Simulation summary

DFT (r2SCAN) gives orthorhombic Li3Mg2NbO6 [Fddd, orthorhombic] an energy above the convex hull of 0.0 meV per atom, an E_coh per atom of 5.38 eV atom⁻¹ and a D_calc of 3.87 g/cm3.